DFT results

1. YS on InAs(110): r²SCAN energy per unit interface area 0.36 J m⁻²
2. GaAsO₄ (gallium arsenate) (I4̄, #82): r²SCAN mass density 3.57 g/cm^3, energy relative to competing phases 14 meV per atom, cohesive energy per atom 4.43 eV atom⁻¹; vs observed: GaAsO4 (hexagonal, P3121): density = 4.2 g/cm³ (calculated from X-ray cell)
3. V₂SnO₆ (P3̄1m, #162), (112̄0) facet, film thickness 7.3 Å: r²SCAN surface energy γ 0.93 J m⁻²
4. BaCa₃Se₄ (P6₃/mmc, #194): r2SCAN+rVV10 average on-site force constant of Ba 85 N/m, average on-site force constant of Ca 75 N/m, average on-site force constant of Se 79 N/m
5. BaZnAsF (P4/nmm), Zn on Ba's site: r2SCAN with HSE06 band edges photoluminescence linewidth at 300 K for recombination of a valence-band hole with the defect in charge state -1 0.33 eV
6. Mg₂Cu₂Be₁₅ (R3̄m, #166): r²SCAN formation enthalpy 0.01 eV atom⁻¹
7. ZnMoTeO₆ (P2₁2₁2, #18), Fe_Zn: r2SCAN+rVV10 with HSE06 band edges trap depth E_c − E_t (3+/2+) 4.07 eV, trap depth E_c − E_t (2+/1+) 3.85 eV, trap level E_t − E_v (1+/0) 2.61 eV, trap depth E_c − E_t (1+/0) 1.52 eV
8. La₃Si₂N₃O₄ (I4̄m2, #119): GGA-PBEsol average volume per atom 11.6 Å^3/atom
9. Ta₃Zn₃C (Fd3̄m, #227): r²SCAN interband contribution to ε_2 at 3 eV 14, interband contribution to ε_2 at 5 eV 13
10. Co₄IrGa₅ (P4/mmm, #123): r²SCAN (remark: metallic, and in good metals electrons carry most of the heat) ratio of bulk to shear moduli (K/G) 2.07, compressional wave velocity 5.51 km/s, transverse acoustic velocity 2.99 km/s, Debye velocity 3.33 km/s, characteristic Debye temperature Θ 432 K, κ_ph,min 1.2 W m-1 K-1
11. LiMg₁₄MnO₁₆ (Pmmm, #47): r2SCAN+SOC μ₀M_spin 0.16 T
12. Ca₃WN₃ (Cmcm, #63): r²SCAN formation enthalpy -1.08 eV atom⁻¹
13. Ta₁₃Nb₃ (Amm2, #38): r²SCAN CIELAB lightness L* 70, redness (a*) 9, color parameter b* -4, chroma C* 10
14. LiClF (I4/mmm): LDA (remark: doubtful: it includes the strain energy of another functional's geometry) formation enthalpy -2.00 eV atom⁻¹
15. RbAlS₂ (C2/c, #15): GGA-PBEsol Debye temperature Θ_D from the average sound velocity 199.3 K
16. Na₂NdPmTe₄ (P2/m, #10): HSE (remark: 4f levels left out) computed smallest direct gap 1.71 eV, bandgap calculated with spin–orbit coupling (SOC) 1.42 eV, computed minimum direct band gap with spin-orbit coupling 1.42 eV
17. ScHfNb₂C₄ (R3m, #160): r²SCAN shortest Nb–C distance 2.22 Å, shortest Hf–C distance 2.24 Å, shortest Sc–C distance 2.32 Å
18. L12 Ni₃Pt: r²SCAN unscreened intraband plasma energy 7.00 eV, plasmonic figure of merit −ε′/ε″ at 633 nm 0.59, opaque-surface solar absorptance α_sol 27 %, visible light transmittance of a 10 nm film 18 %, avg. Im ε_inter for λ from 800 to 2500 nm 33
19. Ag₂CdPbTe₄ (I4̄2m, #121): r²SCAN average volume per atom 34.8 Å^3/atom
20. Sr3WO6 (C2/m), +2% biaxial strain in the (010) plane: r2SCAN0 computed minimum direct energy gap 5.629 eV
21. PdRh₃ (P6̄m2, #187): HSE03 density of states within about 0.2 eV of the Fermi energy 1.422 states/eV per atom, average electron speed at the Fermi level 3.602 10⁵ m/s
22. Ba₂Ag₂F₇ (C2/m, #12): r²SCAN elastic stiffness constant C44 14.9 GPa, elastic stiffness constant C55 27.7 GPa, elastic stiffness constant C66 15.1 GPa, elastic stiffness constant C15 -19.5 GPa, elastic stiffness constant C25 -16.6 GPa, elastic stiffness constant C35 -7.4 GPa
23. La₄Cu₃In₅ (P6̄m2, #187): GGA-PBEsol mass density 7.41 g/cm^3, energy relative to competing phases 57 meV per atom, DOS at the Fermi level 0.99 per eV per atom
24. LiNi₂Ir (Cmmm, #65): PBEsol+DMFT at 600 K with a fixed double counting, paramagnetic energy gap from paramagnetic DMFT 0.0 eV, m*/m_band (DMFT) 1.45, Sommerfeld coefficient γ per formula unit from DMFT 14.1 mJ/(mol K²), maximum DMFT instantaneous local moment √⟨m_z²⟩ 1.02 Bohr magnetons, maximum single-axis long-lived local moment of the paramagnetic phase from DMFT 0.16 Bohr magnetons
25. SrPd₂Al₉ (I4₁/amd, #141), (100) facet, terminated by half a plane of SrPdAl over 2 Al: r²SCAN outward relaxation of surface Sr atoms relative to the slab center 0.04 Å, outward relaxation of surface Pd atoms relative to the slab center -0.21 Å, outward relaxation of surface Al atoms relative to the slab center -0.10 Å
26. Ho₅NiBi₂ (Pnma, #62): r2SCAN+rVV10 (remark: 4f moments left out) maximum local magnetic moment 0.12 Bohr magnetons, μ_0M_s 0.06 T, abs((N_↑ − N_↓)/(N_↑ + N_↓)) at E_F 35 %
27. Mg₄Au₂Ga₃ (P1̄, #2): r²SCAN bandgap calculated with spin–orbit coupling (SOC) 0.00 eV
28. Pd(NO₃)₂ (palladium nitrate) (P2₁/c, #14), inner-shell 3d electrons of Pd atoms, reference: palladium, in space group 225: r²SCAN core-level shift in the initial-state approximation -0.09 eV
29. Ti5In2Ga (I4/mmm): r²SCAN average volume per atom 17.8 Å^3/atom
30. ZrF₄ (zirconium tetrafluoride) (P2₁/c, #14), holes: HSE06+SOC (remark: The holes are so heavy that they may hop rather than move in bands, which the calculation assumes) thermopower S with 1e+18 carriers/cm³ at 900 K 916 uV/K, thermopower S with 1e+19 carriers/cm³ at 900 K 718 uV/K, thermopower S with 1e+20 carriers/cm³ at 900 K 520 uV/K, thermopower S with 1e+21 carriers/cm³ at 900 K 321 uV/K
31. La₂Ni₄CuB₄ (C2/m, #12): r²SCAN incompressibility 139 GPa
32. Ca₂Au (Cmce, #64), +1% axial strain in the [100] direction: GGA-PBEsol density of states within about 0.2 eV of the Fermi energy 0.790 states/eV per atom, strain energy 0.067 meV per atom, longitudinal stress in uniaxial tension (+) or compression (−) 0.156 GPa